First-principles data

Calculations on Cr3 In1 Mn2 Se8 (R$\bar{3}$m, No. 166) (evaluated at temperature T = 600 K) with DFT (r2SCAN) yield a frequency below which phonons contribute 50% of κ$_{L}$ of 37 cm^-1 and a frequency below which phonons contribute 90% of κ$_{L}$ of 105 cm^-1.

With DFT (r2SCAN), we obtain for Ag1 Cr4 Se8 Sn1 (F$\bar{4}$3m, No. 216) (evaluated at temperature T = 600 K) a frequency below which phonons contribute 50% of κ$_{L}$ of 36 cm^-1 and a frequency below which phonons contribute 90% of κ$_{L}$ of 103 cm^-1.

With DFT (r2SCAN), we obtain for La2 Li1 O6 Ru1 (P2$_{1}$/c, No. 14) (evaluated at temperature T = 300 K) a frequency below which phonons contribute 50% of κ$_{L}$ of 46 cm^-1 and a frequency below which phonons contribute 90% of κ$_{L}$ of 116 cm^-1.

With r2SCAN+U, we obtain for Al1 Co1 Ga1 O4 (P4$_{1}$, No. 76) (evaluated at temperature T = 300 K) a frequency below which phonons contribute 50% of κ$_{L}$ of 76 cm^-1 and a frequency below which phonons contribute 90% of κ$_{L}$ of 135 cm^-1.

With DFT (r2SCAN), we obtain for Ba1 O8 P2 Rh1 (C2/m, No. 12) (evaluated at temperature T = 300 K) a frequency below which phonons contribute 50% of κ$_{L}$ of 83 cm^-1 and a frequency below which phonons contribute 90% of κ$_{L}$ of 359 cm^-1.

With DFT (r2SCAN), we obtain for ilmenite-type zinc metatitanate (evaluated at temperature T = 300 K) a frequency below which phonons contribute 50% of κ$_{L}$ of 72 cm^-1 and a frequency below which phonons contribute 90% of κ$_{L}$ of 242 cm^-1.

With DFT (r2SCAN), we obtain for zinc(II) selenide (R3m, No. 160) (evaluated at temperature T = 300 K) a frequency below which phonons contribute 50% of κ$_{L}$ of 46 cm^-1 and a frequency below which phonons contribute 90% of κ$_{L}$ of 101 cm^-1.

Calculations on Fe1 O6 Sb1 Zn2 (R3, No. 146) (evaluated at temperature T = 300 K) with r2SCAN+U yield a frequency below which phonons contribute 50% of κ$_{L}$ of 63 cm^-1 and a frequency below which phonons contribute 90% of κ$_{L}$ of 186 cm^-1.

Calculations on La2OSe2 (Pnma) (at 600 K) with r2SCAN+rVV10 yield a frequency below which phonons contribute 50% of κ$_{L}$ of 39 cm^-1 and a frequency below which phonons contribute 90% of κ$_{L}$ of 124 cm^-1.

Calculations on GeP2Se6 (R3) (at 600 K) with r2SCAN+rVV10 yield a frequency below which phonons contribute 50% of κ$_{L}$ of 33 cm^-1 and a frequency below which phonons contribute 90% of κ$_{L}$ of 63 cm^-1.

With r2SCAN+rVV10, we obtain for ScPSe2S2 (P-1) (at 300 K) a frequency below which phonons contribute 50% of κ$_{L}$ of 33 cm^-1 and a frequency below which phonons contribute 90% of κ$_{L}$ of 87 cm^-1.

With DFT (r2SCAN), we obtain for ZnAl2Se2S2 (C2) (at 600 K) a frequency below which phonons contribute 50% of κ$_{L}$ of 43 cm^-1 and a frequency below which phonons contribute 90% of κ$_{L}$ of 82 cm^-1.

Calculations on Fe2(HPO3)3 (P63/m) (at 600 K) with r2SCAN+U yield a frequency below which phonons contribute 50% of κ$_{L}$ of 53 cm^-1.

With DFT (r2SCAN), we obtain for D022 VNi$_{3}$ (evaluated at temperature T = 300 K) a frequency below which phonons contribute 50% of κ$_{L}$ of 157 cm^-1 and a frequency below which phonons contribute 90% of κ$_{L}$ of 228 cm^-1.

With r2SCAN+U, we obtain for Ga2CrMoO6 (C2/c) (at 300 K) a frequency below which phonons contribute 50% of κ$_{L}$ of 69 cm^-1 and a frequency below which phonons contribute 90% of κ$_{L}$ of 156 cm^-1.

Calculations on Cu3 In3 O8 (P2$_{1}$/c, No. 14) (evaluated at temperature T = 600 K) with DFT (r2SCAN) yield a frequency below which phonons contribute 50% of κ$_{L}$ of 57 cm^-1 and a frequency below which phonons contribute 90% of κ$_{L}$ of 149 cm^-1.

With DFT (r2SCAN), we obtain for AgBS2 (R3c) (at 300 K) a frequency below which phonons contribute 50% of κ$_{L}$ of 21 cm^-1 and a frequency below which phonons contribute 90% of κ$_{L}$ of 99 cm^-1.

With DFT (r2SCAN), we obtain for Ca2SiO4 (P21/c) (at 600 K) a frequency below which phonons contribute 50% of κ$_{L}$ of 73 cm^-1 and a frequency below which phonons contribute 90% of κ$_{L}$ of 258 cm^-1.

Calculations on F3 S1 Sr3 (R$\bar{3}$, No. 148) (evaluated at temperature T = 300 K) with DFT (r2SCAN) yield a frequency below which phonons contribute 50% of κ$_{L}$ of 49 cm^-1 and a frequency below which phonons contribute 90% of κ$_{L}$ of 107 cm^-1.

Calculations on Ba2 Se1 Te1 (R$\bar{3}$m, No. 166) (evaluated at temperature T = 300 K) with r2SCAN+rVV10 yield a frequency below which phonons contribute 50% of κ$_{L}$ of 51 cm^-1 and a frequency below which phonons contribute 90% of κ$_{L}$ of 88 cm^-1.

With DFT (r2SCAN), we obtain for TiCu2 (Cmcm) (at 300 K) a frequency below which phonons contribute 50% of κ$_{L}$ of 98 cm^-1 and a frequency below which phonons contribute 90% of κ$_{L}$ of 180 cm^-1.

With r2SCAN+rVV10, we obtain for palladium dioxide (P6$_{3}$mc, No. 186) (evaluated at temperature T = 600 K) a frequency below which phonons contribute 50% of κ$_{L}$ of 139 cm^-1 and a frequency below which phonons contribute 90% of κ$_{L}$ of 251 cm^-1.

Calculations on K2 O11 Sb4 (C2/m, No. 12) (evaluated at temperature T = 300 K) with DFT (r2SCAN) yield a frequency below which phonons contribute 50% of κ$_{L}$ of 181 cm^-1 and a frequency below which phonons contribute 90% of κ$_{L}$ of 486 cm^-1.

Calculations on CrVO4-type vanadium(III) phosphate (evaluated at temperature T = 300 K) with r2SCAN+U yield a frequency below which phonons contribute 50% of κ$_{L}$ of 108 cm^-1 and a frequency below which phonons contribute 90% of κ$_{L}$ of 258 cm^-1.

With DFT (r2SCAN), we obtain for magnesium metasilicate post-perovskite (evaluated at temperature T = 600 K) a frequency below which phonons contribute 50% of κ$_{L}$ of 231 cm^-1 and a frequency below which phonons contribute 90% of κ$_{L}$ of 585 cm^-1.

With DFT (r2SCAN), we obtain for Mg3 Mn1 S4 (P2/c, No. 13) (evaluated at temperature T = 600 K) a frequency below which phonons contribute 50% of κ$_{L}$ of 58 cm^-1 and a frequency below which phonons contribute 90% of κ$_{L}$ of 232 cm^-1.

Calculations on Ga1 Mg1 Rh1 Ti1 (F$\bar{4}$3m, No. 216) (evaluated at temperature T = 300 K) with DFT (r2SCAN) yield a frequency below which phonons contribute 50% of κ$_{L}$ of 88 cm^-1 and a frequency below which phonons contribute 90% of κ$_{L}$ of 151 cm^-1.

With r2SCAN+rVV10, we obtain for As1 P3 (Pm, No. 6) (evaluated at temperature T = 600 K) a frequency below which phonons contribute 50% of κ$_{L}$ of 100 cm^-1 and a frequency below which phonons contribute 90% of κ$_{L}$ of 209 cm^-1.

Calculations on CaZn$_{2}$Si$_{2}$O$_{7}$·H$_{2}$O (Aea2, No. 41) (evaluated at temperature T = 300 K) with DFT (r2SCAN) yield a frequency below which phonons contribute 50% of κ$_{L}$ of 53 cm^-1.

Calculations on Ag1 Cu1 O4 P1 (P2$_{1}$/c, No. 14) (evaluated at temperature T = 300 K) with DFT (r2SCAN) yield a frequency below which phonons contribute 50% of κ$_{L}$ of 41 cm^-1 and a frequency below which phonons contribute 90% of κ$_{L}$ of 225 cm^-1.

With DFT (r2SCAN), we obtain for half-Heusler TaRuSb (evaluated at temperature T = 300 K) a frequency below which phonons contribute 50% of κ$_{L}$ of 76 cm^-1 and a frequency below which phonons contribute 90% of κ$_{L}$ of 155 cm^-1.

With DFT (r2SCAN), we obtain for Cd1 Ge2 P4 Zn1 (I$\bar{4}$, No. 82) (evaluated at temperature T = 300 K) a frequency below which phonons contribute 50% of κ$_{L}$ of 43 cm^-1 and a frequency below which phonons contribute 90% of κ$_{L}$ of 109 cm^-1.